Calculated properties

SrMoSbO6 [P-31c] by r²SCAN+U -> E above hull 89 meV per atom, density ρ 5.13 g/cm³, energy of formation including the spin-orbit interaction -2.230 eV atom⁻¹
K2PaTaO6 [Fm-3m] by derived from HSE06, and from the study of self-trapping (r²SCAN, with the carrier's self-interaction removed), with any spin-orbit correction -> theoretical energy gap, corrected for any spin-orbit coupling, minus the depth of the self-trapped electron state below the CBM 2.92 eV
K4U3ZrS8 [R-3m] by r²SCAN+rVV10 -> zz component of the Zr electric-field-gradient tensor in its principal axis system -0.88 ×10²¹ V/m², asymmetry parameter of the electric field gradient at Zr 0.00, absolute value of the nuclear quadrupole coupling constant of zirconium 3.73 MHz, highest-frequency Zr NQR line 1.12 MHz
Fe3Co4Ga [P4/mmm] by r2SCAN meta-GGA -> volume-normalised absorption cross-section of a small spherical particle in water over 400–700 nm 13 μm²/μm³, volume-normalised absorption cross-section of a small spherical particle in water over 700–1350 nm 5.4 μm²/μm³
Ge-III, -1.5% isotropic strain within the (100) plane by GFN1-xTB (tight binding) -> theoretical band gap E_g 0.57 eV
CaGa2Se4 [I422], self-trapped electron polaron by r²SCAN+rVV10 (remark: no self-trapped carrier was found) -> self-trapping energy 0.00 eV
Sr3SnS4 [Pmm2] by r²SCAN+rVV10 -> average volume per atom 26.8 Å^3/atom
Mg2IrAg2 [I4/mmm] by r2SCAN meta-GGA -> Ir 5d PDOS per atom integrated over occupied states 8.7, mean energy of the filled iridium 5d states measured from the Fermi level -2.13 eV, Ag 4d PDOS per atom integrated over occupied states 9.9, mean energy of the filled silver 4d states measured from the Fermi level -4.98 eV
Au5Zn4Al [P4/mmm], (110) surface, 6.7 Å film by DFT (PBEsol) -> theoretical band gap E_g 0.00 eV
CuAl0.125In0.875S2 [I-42d], randomly mixed alloy by r2SCAN meta-GGA -> enthalpy of formation -0.68 eV atom⁻¹
Y4MnOSe6 [P63mc], neutral vacant O site (VO), in the oxygen-rich limit by r2SCAN meta-GGA -> E_form 6.85 eV
Ca5TeSe4 [I4/m], at 600 K by r²SCAN+rVV10 -> phonon frequency below which 50% of the heat is carried for a grain size of 100 nm 76 cm^-1, phonon frequency below which 90% of the heat is carried for a grain size of 100 nm 126 cm^-1
Ba2Si [Fm-3m], temp. 300 K by r2SCAN meta-GGA -> phonon frequency below which 50% of the heat is carried 42 cm^-1, phonon frequency below which 90% of the heat is carried 68 cm^-1
Ti2Pd5Pt5 [C2/m] by r2SCAN meta-GGA -> real part ε_1 of the complex permittivity for 633 nm light -3.2, ε″(633 nm) 38
Y2OS2 [P21/c], Zr incorporated on the Y sublattice (ZrY), crystallographic site 4e at (0.08, 0.14, 0.32), synthesis conditions most favoring the defect by r²SCAN with HSE06 band edges (remark: further charges may be stable) -> charge-state +1 formation energy (E_F at the VB maximum) -2.08 eV, charge-state 0 formation energy (E_F at the VB maximum) 0.69 eV
KCoHfSe3 [P21/m] by r2SCAN meta-GGA -> electron mass parallel to the b-axis 0.29 m_0, electron mass in a direction 6° away from the perpendicular to the b–c plane 1.1 m_0, electron effective mass at 6° from the c axis 3.4 m_0
Ni3In [Pm-3m] by MACE-MPA-0 (machine-learned potential) -> lowest optical phonon frequency at Γ (imaginary shown as negative) 119.7 cm^-1
Pd2CuGe [Cmcm] by r2SCAN meta-GGA -> ħω_p 5.47 eV, rms band velocity at the Fermi level 5.61 ×10⁵ m/s, product of electrical resistivity ρ and carrier mean free path λ 10.6 ×10⁻¹⁶ Ω m², minimum plasma frequency 5.30 eV, plasma frequency along the direction where it is highest 5.73 eV, ρλ product along the best axis 9.53 ×10⁻¹⁶ Ω m²
KTa36W4Te10 [I4/m], without spin polarization by r2SCAN meta-GGA -> bulk modulus 42 GPa
Co2FeGe [P4/mmm] by r2SCAN meta-GGA -> single-crystal elastic constant C11 351 GPa, single-crystal elastic constant C12 94.9 GPa, single-crystal elastic constant C13 152 GPa, single-crystal elastic constant C33 285 GPa, single-crystal elastic constant C44 130 GPa, single-crystal elastic constant C66 69.8 GPa
Mn2Si(P2O7)2 [C2/c] by r²SCAN+U -> bulk modulus 60 GPa
MgRh3Zn4 [P4/mmm] by r2SCAN meta-GGA -> Bader partial charge averaged over Mg sites 1.60 e, Bader partial charge averaged over Rh sites -0.74 e, Bader partial charge averaged over Zn sites 0.16 e
LaRh6Ge3Sb [P-6m2] by r2SCAN meta-GGA -> average volume per atom 16.5 Å^3/atom
AgGeSiP3 [Cm], holes in the valence band by r²SCAN + spin-orbit coupling (remark: The undoped crystal's own electrons and holes change the coefficient by 10 μV/K or more up to 10²⁰ per cm³ at 300 K, up to 10²⁰ at 600 K and up to 10²⁰ at 900 K, and the second set's often at heavier doping and lower temperature too. Those values, of which some even have their sign reversed, hang on the overlap, and on giving electrons and holes the same relaxation time. r2SCAN can close a real gap. HSE06 gives these bands a gap of 0.31 eV) -> Seebeck coefficient (1e+18 cm⁻³ doping, 600 K) -50 uV/K, Seebeck coefficient (1e+19 cm⁻³ doping, 600 K) -41 uV/K, Seebeck coefficient (1e+20 cm⁻³ doping, 600 K) 39 uV/K, Seebeck coefficient (1e+21 cm⁻³ doping, 600 K) 47 uV/K
ordered CsSr0.5Ca0.5Br3 [P21/c] by PBEsol, at the ground state's structure -> Ce(III) 5d level depth below E_C (est.) 1.57 eV
Na3PaS4 [P2/c] by r2SCAN meta-GGA -> E above hull 0.0 meV per atom, cohesive energy per atom 4.38 eV atom⁻¹, density ρ 3.85 g/cm³, energy of formation including the spin-orbit interaction -1.708 eV atom⁻¹
RaSrS2 [R-3m] by r²SCAN+rVV10 -> E above hull 28 meV per atom, cohesive energy per atom 4.80 eV atom⁻¹, density ρ 5.02 g/cm³, energy of formation including the spin-orbit interaction -2.362 eV atom⁻¹
La8Mg2Zn [C2/m] by r2SCAN meta-GGA -> worst-axis resistivity scaling figure of merit ρ_0 × λ 30.3 ×10⁻¹⁶ Ω m²
Ca2Pt2ZnSn3 [Cm] by r2SCAN meta-GGA -> Fermi-level DOS projected onto Ca 3d orbitals (per eV per Ca atom) 0.29, Fermi-level DOS projected onto Pt 5d orbitals (per eV per Pt atom) 0.15, Fermi-level DOS projected onto Zn 3d orbitals (per eV per Zn atom) 0.008, Fermi-level DOS projected onto Sn 5s orbitals (per eV per Sn atom) 0.039, Fermi-level DOS projected onto Sn 5p orbitals (per eV per Sn atom) 0.30
tetragonal YC2, [100]–[001] shear strain: +5.4% by MN15-L -> density of electronic states g(E) within roughly 0.2 eV on either side of the Fermi level 0.249 states/eV per atom, mean Fermi velocity ⟨v_F⟩ 9.486 10⁵ m/s
MgO (100)/Cu2O (110) by r²SCAN+rVV10 -> closest atomic contact across the interface 2.10 Å
KMnF3 [I4/mcm] by r²SCAN+U -> K/μ 2.47, compressional wave velocity 5.41 km/s, v_t 2.77 km/s, mean acoustic wave velocity 3.10 km/s, T_D 378 K, κ_min 1.0 W/m·K; vs experiment: KMnF3 (cubic perovskite, Pm-3m): longitudinal speed of sound 5.581 km/s (298 K, Hill average of single-crystal elastic constants, ultrasonic pulse), Debye temperature 408.7 K (298 K, from elastic constants, from room-temperature elastic constants, Hill average, ultrasonic pulse); KMnF3 (perovskite structure, Pm-3m): transverse speed of sound 3.08 km/s (polycrystal)